## Co2C (space group No. 58), (110) face, 6.1 Å thick
PBEsol+DMFT results
electronic heat capacity coefficient γ: 23.745 mJ/(mol K²)

## K3BiSe3 (space group P213)
r2SCAN+rVV10 results
vibrational entropy (50 K): 58.1 J/(mol K)
vibrational entropy (100 K): 139.3 J/(mol K)
vibrational entropy (200 K): 246.4 J/(mol K)
vibrational entropy (298 K): 313.6 J/(mol K)
vibrational entropy (600 K): 434.0 J/(mol K)
vibrational entropy (1000 K): 522.9 J/(mol K)